{"compound": "Li1 Na1 Te1", "space_group": "Pnma", "system": "at T = 300 K", "method": "r²SCAN+rVV10", "frequency at 50% cumulative lattice thermal conductivity for 100 nm grains [cm^-1]": 51, "frequency at 90% cumulative lattice thermal conductivity for 100 nm grains [cm^-1]": 89}
{"compound": "In1 S2 Se2 Ta2 (100) surface", "space_group": "Imm2", "system": "thickness t = 8.5 Å", "method": "PBEsol", "E_vac − E_F [eV]": 4.12}
{"compound": "Pd6GaSb", "space_group": "P4/mmm", "method": "r2SCAN", "average Bader volume per Pd atom [Å3]": 15.7, "average Bader volume per Ga atom [Å3]": 12.3, "average Bader volume per Sb atom [Å3]": 16.7}
{"compound": "As1 Sb1 Te3", "space_group": "C2/m", "method": "HSE06 with spin–orbit coupling", "undoped thermopower S at room temperature with relaxation time inversely proportional to the DOS [uV/K]": 432, "undoped thermopower S at 600 K with relaxation time inversely proportional to the DOS [uV/K]": 105, "undoped thermopower S at 900 K with relaxation time inversely proportional to the DOS [uV/K]": -15}
{"compound": "Ag2 Ce1 Cl6 Cs1", "space_group": "R3̄", "method": "r²SCAN+U", "net magnetic moment μ [μB per atom]": 0.10}
{"compound": "K2 Pd3 S4", "space_group": "Fddd", "method": "r²SCAN+rVV10", "volume per atom [Å³/atom]": 22.7}
{"compound": "Cl2 Hg1 O2 Pb2", "space_group": "C2/m", "system": "conduction-band electrons", "method": "r²SCAN with spin–orbit coupling", "S (900 K, doping 1e+18 cm⁻³) [uV/K]": -674, "S (900 K, doping 1e+19 cm⁻³) [uV/K]": -476, "S (900 K, doping 1e+20 cm⁻³) [uV/K]": -284, "S (900 K, doping 1e+21 cm⁻³) [uV/K]": -118}
{"compound": "Cd1 P2 Rb2 Sr1", "space_group": "Pmc2₁", "method": "r²SCAN+rVV10 shifted to the HSE06 gap", "refractive index for 589 nm light polarised parallel to the a-axis": 3.18, "RI at 589 nm (along b)": 3.14, "refractive index at 589 nm for light polarized along c": 3.16}